BaCoNb2O8 [#2]
functional: r2SCAN+U
specific isochoric heat capacity c_v at T = 298 K: 0.439 J g⁻¹ K⁻¹

Sr2GaSbSe5 [#36]
functional: r2SCAN+rVV10
specific isochoric heat capacity c_v at T = 298 K: 0.284 J g⁻¹ K⁻¹

CsSbO(OH)4 [#2]
functional: DFT-r2SCAN
specific isochoric heat capacity c_v at T = 298 K: 0.478 J g⁻¹ K⁻¹

CoMnSc2O6 [#14]
functional: r2SCAN+U
specific isochoric heat capacity c_v at T = 298 K: 0.626 J g⁻¹ K⁻¹

Zn2FeSbO6 [#146]
functional: r2SCAN+U
specific isochoric heat capacity c_v at T = 298 K: 0.476 J g⁻¹ K⁻¹

KNa2GaO3 [#62]
functional: DFT-r2SCAN
specific isochoric heat capacity c_v at T = 298 K: 0.727 J g⁻¹ K⁻¹

ZnCo3O7 [R-3]
functional: r2SCAN+U
specific isochoric heat capacity c_v at T = 298 K: 0.535 J g⁻¹ K⁻¹

LaMn3Ga4O12 [#204]
functional: r2SCAN+U
specific isochoric heat capacity c_v at T = 298 K: 0.487 J g⁻¹ K⁻¹

BaSi6ON8 [Imm2]
functional: DFT-r2SCAN
specific isochoric heat capacity c_v at T = 298 K: 0.526 J g⁻¹ K⁻¹

SrNi2V2O8 [#148]
functional: r2SCAN+U
specific isochoric heat capacity c_v at T = 298 K: 0.559 J g⁻¹ K⁻¹

beta-GaO(OH)
functional: DFT-r2SCAN
specific isochoric heat capacity c_v at T = 298 K: 0.563 J g⁻¹ K⁻¹

La2CuAlS5 [#36]
functional: DFT-r2SCAN
specific isochoric heat capacity c_v at T = 298 K: 0.387 J g⁻¹ K⁻¹